r2SCAN gives Ag2F8LaSc (space group I4/mmm) a calculated band gap of 3.19 eV.

HSE06 predicts that GeIn2Sr (space group P4/mmm) has a calculated band gap of 0.00 eV.

HSE12s+SOC predicts that AsLaSb (space group P4/nmm) has a calculated band gap of 0.00 eV.

LDA predicts that Cl6GaPbTl (space group P3) has a calculated band gap of 2.60 eV.

HSE06 gives AlMg14NiO16 (space group Pmmm) a calculated band gap of 2.57 eV.

HSE03 gives Hf3RhS6 (space group R-3) a calculated band gap of 0.00 eV.

HSE06 gives BaO7V2Zn (space group P2_1/c) a calculated band gap of 4.74 eV.

PBEsol gives Y3Ru2Ni (space group P4/mmm) a calculated band gap of 0.00 eV.